DFT results

## hexagonal ReMoP2 (rhenium molybdenum phosphide) (No. 194)
PET-OMat-S (machine-learned potential) results
conventional cell volume: 115.2 Å³
number of atoms in the cell: 8

## rhombohedral Mg-Sc-Pd-Sn compound MgScPd4Sn2 (No. 166)
PET-OMat-S (machine-learned potential) results
conventional cell volume (hexagonal axes, 24 atoms): 421.6 Å³
volume per atom: 17.57 Å³

## monoclinic (H3O)AlF4 (No. 12)
r2SCAN+rVV10 results
conventional cell volume: 336.6 Å³
number of atoms in the cell: 36

## trigonal Zn2STe (No. 156)
PBEsol+D3(BJ) results
conventional cell volume: 181.2 Å³
number of formula units Z: 2
volume per atom: 22.66 Å³